## hcp elemental silver, under uniaxial strain of +2% in the [1-100] direction
EAM (force field) results
strain-induced change in total energy: 2.094 meV atom⁻¹
uniaxial normal stress (compression negative): 1.949 GPa

## AlB2P2As (I-4m2, no. 119), under uniaxial strain of +1% in the [001] direction
GGA-PBEsol results
strain-induced change in total energy: 0.969 meV atom⁻¹
uniaxial normal stress (compression negative): 2.110 GPa

## cadmium metaarsenate (P-31m, no. 162), under uniaxial strain of +2.25% in the [0001] direction
DFT-LDA results
strain-induced change in total energy: 2.585 meV atom⁻¹
uniaxial normal stress (compression negative): 3.367 GPa

## Al2BP3 (P3m1, no. 156), ε_biax = -2.4% in the (0001) plane
GGA-PBEsol results
strain-induced change in total energy: 12.85 meV atom⁻¹
mean in-plane normal stress in the tension-positive convention: -5.086 GPa

## wurtzite zinc sulphide (P6_3mc, no. 186), ε_biax = +0.75% in the (0001) plane
Stillinger-Weber (force field) results
strain-induced change in total energy: 0.646 meV atom⁻¹
mean in-plane normal stress in the tension-positive convention: 0.692 GPa

## ordered Sn0.25Si0.75 (P3m1, no. 156), ε_biax = -1% in the (0001) plane
GGA-PBE results
strain-induced change in total energy: 2.503 meV atom⁻¹
mean in-plane normal stress in the tension-positive convention: -1.646 GPa

## Li3Sb (Fm-3m), +1.6% uniaxial strain along [110], other dimensions held
GGA-PBEsol results
strain-induced change in total energy: 1.229 meV atom⁻¹
uniaxial normal stress (compression negative): 1.377 GPa

## boron nitride (P-6m2, no. 187), ε_biax = -1.5% in the (0001) plane
DFT-LDA results
strain-induced change in total energy: 14.54 meV atom⁻¹
mean in-plane normal stress in the tension-positive convention: -19.13 GPa

## 3C-silicon carbide, -3.6% biaxial strain in (001), no Poisson relaxation
GFN1-xTB (tight binding) results
strain-induced change in total energy: 46.34 meV atom⁻¹
mean in-plane normal stress in the tension-positive convention: -19.71 GPa

## Ca2ZnN2 (I4/mmm), +1.6% biaxial strain in the (001) plane, other dimensions held
GGA-PBE results
strain-induced change in total energy: 3.831 meV atom⁻¹
mean in-plane normal stress in the tension-positive convention: 2.561 GPa
m_h* (harmonic average over directions): 0.766 m_0

## Cu2Al3 (P-3m1), +1% biaxial strain in the (0001) plane
PET-MAD-S 1.6 (machine-learned potential) results
strain-induced change in total energy: 2.273 meV atom⁻¹
mean in-plane normal stress in the tension-positive convention: 2.440 GPa

## ordered Mg0.375Zn0.625O (Pm, no. 6), under uniaxial strain of +2% in the [001] direction
MACE-MPA-0 (machine-learned potential) results
strain-induced change in total energy: 1.650 meV atom⁻¹
uniaxial normal stress (compression negative): 2.171 GPa